Simulation summary

When a neutral Ga-site vacancy (VGa) in ScGaO3 in C2/c, monoclinic (gallium chemical potential at its upper limit) is calculated with r2SCAN, the change of net moment is 1 μB. We ran r2SCAN+SOC on holes in SmVO4 in I41/a and found that its highest power factor over relaxation time (300 K) is 23 ×10¹⁰ W/(m K² s), its highest power factor over relaxation time (600 K) is 38 ×10¹⁰ W/(m K² s) and its highest power factor over relaxation time (900 K) is 42 ×10¹⁰ W/(m K² s). When Ba6BiSb2P in P2_1/c, monoclinic is calculated with r2SCAN+SOC, the r2SCAN gap with the coupling is 0.78 eV. We ran r2SCAN+U on LiMoO3 in Cc, monoclinic and found that its bulk modulus is 138 GPa. When Ca2CoPdN in P4/mmm, tetragonal is calculated with r2SCAN, the bulk modulus is 83 GPa. We ran r2SCAN on Sc2CuGa3 in Fmmm, orthorhombic and found that its plasma frequency is 4.23 eV, its rms Fermi velocity is 4.39 ×10⁵ m/s, its resistivity times mean free path is 13.5 ×10⁻¹⁶ Ω m², its lowest plasma frequency is 3.82 eV, its highest plasma frequency is 4.67 eV and its resistivity times mean free path along best axis is 12.1 ×10⁻¹⁶ Ω m². We ran r2SCAN on Sc6Sn2O in P-3m1, trigonal and found that its bulk modulus is 85 GPa. When n-type carriers in AgCuAl2Te4 in I-42m, tetragonal is calculated with r2SCAN+SOC (remark: The undoped crystal's own electrons and holes change the coefficient by 10 μV/K or more up to 10¹⁸ per cm³ at 900 K, and the second set's often at heavier doping and lower temperature too. Those values hang on the gap, and on giving electrons and holes the same relaxation time. r2SCAN usually makes a gap too narrow. HSE06 gives these bands a gap of 1.30 eV), the Seebeck coefficient at 300 K (doping 1e+18 per cm³) is -295 μV/K, the Seebeck coefficient at 300 K (doping 1e+19 per cm³) is -158 μV/K and the Seebeck coefficient at 300 K (doping 1e+20 per cm³) is -70 μV/K.